Computed values

We ran DFT (r2SCAN) on Ti5Ni2Ge in I4/mcm and found that its reflectance at a wavelength of 450 nm is 54 %, its reflectance at a wavelength of 550 nm is 49 %, its reflectance at a wavelength of 633 nm is 50 % and its reflectance at a wavelength of 650 nm is 50 %. When ScHfAl2 in Cmmm is calculated with DFT (r2SCAN), the reflectance at a wavelength of 450 nm is 48 %, the reflectance at a wavelength of 550 nm is 51 %, the reflectance at a wavelength of 633 nm is 53 % and the reflectance at a wavelength of 650 nm is 53 %. We ran DFT (r2SCAN) on Mg6NiCu in Amm2 and found that its reflectance at a wavelength of 450 nm is 77 %, its reflectance at a wavelength of 550 nm is 76 %, its reflectance at a wavelength of 633 nm is 77 % and its reflectance at a wavelength of 650 nm is 77 %. When Zr5Pd9P7 in Amm2 is calculated with DFT (r2SCAN), the reflectance at a wavelength of 450 nm is 44 %, the reflectance at a wavelength of 550 nm is 47 %, the reflectance at a wavelength of 633 nm is 49 % and the reflectance at a wavelength of 650 nm is 50 %. We ran DFT (r2SCAN) on MgAu2In2 in Pmmn and found that its reflectance at a wavelength of 450 nm is 63 %, its reflectance at a wavelength of 550 nm is 64 %, its reflectance at a wavelength of 633 nm is 68 % and its reflectance at a wavelength of 650 nm is 69 %. We ran DFT (r2SCAN) on Nb6Mo5Rh in Immm and found that its reflectance at a wavelength of 450 nm is 56 %, its reflectance at a wavelength of 550 nm is 62 %, its reflectance at a wavelength of 633 nm is 67 % and its reflectance at a wavelength of 650 nm is 68 %. When Y5Zn4Ga in P4/mmm is calculated with DFT (r2SCAN), the reflectance at a wavelength of 450 nm is 52 %, the reflectance at a wavelength of 550 nm is 52 %, the reflectance at a wavelength of 633 nm is 52 % and the reflectance at a wavelength of 650 nm is 52 %. We ran DFT (r2SCAN) on SrAu2Sn2 in C2/m and found that its reflectance at a wavelength of 450 nm is 54 %, its reflectance at a wavelength of 550 nm is 46 %, its reflectance at a wavelength of 633 nm is 51 % and its reflectance at a wavelength of 650 nm is 52 %.